First-principles data

1. NaTaP2 [R-3m]: PBEsol near-Fermi-level density of states (DOS, window half-width ≈ 0.2 eV) 0.353 states/eV per atom, avg. Fermi velocity v_F 4.830 10⁵ m/s